According to revPBE+D3, cotunnite-type SnCl2 has a cell volume (12 atoms) of 309.5 Å³.
According to DFT (r2SCAN), IrY3Ca (space group P21/m) has a cell volume (Z = 2) of 305.2 Å³ and a volume per atom of 30.52 Å³.
According to GFN1-xTB (tight binding), Al2Ga3As4Sb (space group R3m) has a cell volume (hexagonal axes) of 720.5 Å³, a number of formula units Z of 3 and a volume per atom of 24.02 Å³.
According to r²SCAN+rVV10, Ra2H (space group P3m1) has a cell volume (Z = 1) of 135.3 Å³.
According to DFT (PBE), Sr2K5Sb3 (space group I4/mmm) has a cell volume of 849.3 Å³ and a number of atoms in the cell of 20.
According to hybrid DFT (HSE06), MoV2C2 (space group R-3m) has a cell volume (hexagonal axes) of 157.3 Å³, a number of atoms in the cell of 15 and a volume per atom of 10.49 Å³.
At the r²SCAN+SOC level, 1T-PdTe2 shows a cell volume of 75.75 Å³, a number of formula units Z of 1 and a volume per atom of 25.25 Å³.
According to BEEF-vdW, AuMoTi2 (space group Ama2) has a cell volume (Z = 4) of 264.3 Å³.
At the DFT (r2SCAN) level, AlZn2BaGe (space group Imm2) shows a cell volume of 218.2 Å³, a number of atoms in the cell of 10 and a volume per atom of 21.82 Å³.
According to DFT (r2SCAN), In2Pd8Se (space group P4/mmm) has a cell volume of 179.2 Å³ and a number of formula units Z of 1.
At the PET-OMat-S+D3(BJ) (machine-learned potential) level, CdI2-type HfSe2 shows a cell volume of 72.81 Å³, a number of formula units Z of 1 and a volume per atom of 24.27 Å³.
At the DFT (r2SCAN) level, PtAu2Ga6 (space group Immm) shows a cell volume of 330.7 Å³, a number of atoms in the cell of 18 and a volume per atom of 18.37 Å³.
At the HSEsol level, SnBePbTe3 (space group Imm2) shows a cell volume (Z = 2) of 335.3 Å³.
At the PET-OMat-S (machine-learned potential) level, MnAs4 (space group P-1) shows a cell volume of 184.1 Å³ and a number of atoms in the cell of 10.
At the r²SCAN+rVV10 level, C18H14HgN4S2 (space group P-1) shows a cell volume of 816.7 Å³ and a number of atoms in the cell of 78.
According to r²SCAN+rVV10, Cs3Rb2(O2)4 (space group C2/m) has a cell volume of 611.3 Å³ and a number of atoms in the cell of 26.
At the DFT (LDA) level, SiSSe (space group P21/c) shows a cell volume (12 atoms) of 278.5 Å³.
According to r²SCAN+rVV10, Nd5GeS4 (space group I4/m) has a cell volume of 490.0 Å³ and a number of atoms in the cell of 20.
According to PET-MAD-S 1.6 (machine-learned potential), AgBSe2 (space group Cc) has a cell volume (Z = 4) of 376.2 Å³.
According to PET-MAD-S 1.6 (machine-learned potential), Zr4Si3Ge (space group Pm) has a cell volume of 143.8 Å³, a number of formula units Z of 1 and a volume per atom of 17.98 Å³.
At the DFT (r2SCAN) level, Ti2LaBaO6 (space group P4/mmm) shows a cell volume of 124.9 Å³ and a number of formula units Z of 1.
According to vdW-DF2, Dy2O3 (space group Ia-3) has a cell volume of 1278 Å³ and a number of formula units Z of 16.
At the r²SCAN+rVV10 level, V2O5·3H2O (space group P1) shows a cell volume of 467.5 Å³ and a number of formula units Z of 3.
According to MACE-MPA-0 (machine-learned potential), VSe (space group P63/mmc) (remark: not the ground state) has a cell volume (Z = 2) of 71.70 Å³.